Simulation summary

formula & space group & system & functional & remark & result \\
\hline
BaBiBS$_{4}$ & C2/m, monoclinic & - & DFT-r2SCAN & - & electron density of states mass 4.8 m_e; effective density of conduction states at 300 K 2.6e+20 per cm³; distance to the next conduction band 0.07 eV; hole mass 1.1 m_e; hole density of states mass 1.5 m_e; effective density of valence states at 300 K 4.4e+19 per cm³ \\
RhZnIn2 & P63/mmc & - & DFT-r2SCAN & - & interband ε2 (0.5 eV) 12; interband ε2 (0.75 eV) 26; interband ε2 (1 eV) 18; interband ε2 (1.25 eV) 15; interband ε2 (1.5 eV) 13; interband ε2 (2 eV) 18 \\
Rb$_{2}$Bi$_{2}$(SeO$_{3}$)$_{3}$F$_{2}$ & Cm, monoclinic & oxygen-on-fluorine antisite defect, in the growth that favours it most & r2SCAN with HSE06 band edges & further charges may be stable & formation energy with Fermi level at valence band top (charge 0) 1.16 eV; formation energy with Fermi level at valence band top (charge -1) 2.20 eV \\
yttrium disilicate (Y$_{2}$Si$_{2}$O$_{7}$) & Pnma, orthorhombic & at 300 K & DFT-r2SCAN & - & frequency below which heat is carried in 100 nm grains (50%) 80 cm-1; frequency below which heat is carried in 100 nm grains (90%) 192 cm-1 \\
tungsten oxytetrabromide (WOBr$_{4}$) & I4, tetragonal & - & r2SCAN+rVV10 and r2SCAN & - & elastic constant (C16) 2.0 GPa \\
PaTe & Cmcm, orthorhombic & - & vdW-DF-cx & - & density 11.38 g/cm³; states at Fermi level 2.20 per eV per atom \\
CuGaTe$_{2}$(110)/CuAlTe$_{2}$(110) stack, coincidence cell 3 & - & - & r2SCAN+rVV10 & this method missed its lab check & valence offset (film less substrate) 0.23 eV; conduction offset (film less substrate) -0.72 eV \\
TaPt & Pmma, orthorhombic & - & DFT-r2SCAN & - & formation energy -0.66 eV/atom \\
(10-10)-oriented BaCa$_{2}$Te$_{3}$ surface & P-3m1, trigonal & top layer Ca (out of CaTe), then Te (out of CaTe) and BaTe & r2SCAN+rVV10 & - & calculated gap at face 1.73 eV \\
SrFe$_{2}$F$_{6}$ & C2/m, monoclinic & - & DFT-HSE06 & - & sizes of the largest moments within atomic spheres (Fe) 3.42 μB \\
ZrCu$_{3}$Zn$_{2}$ & P6$_{3}$/mmc, hexagonal & - & DFT-r2SCAN & - & states at the Fermi level per eV per atom of its element (Zr 4d) 1.37; states at the Fermi level per eV per atom of its element (Cu 3d) 0.11; states at the Fermi level per eV per atom of its element (Zn 3d) 0.011 \\
Sr$_{3}$CaHf$_{4}$O$_{12}$ & Pm, monoclinic & lithium atom occupying a strontium lattice site, site 1a at 0.48 0 0.51 & r2SCAN with HSE06 band edges & - & transition level above valence band (0/-1) 0.86 eV; transition level below conduction band (0/-1) 5.05 eV \\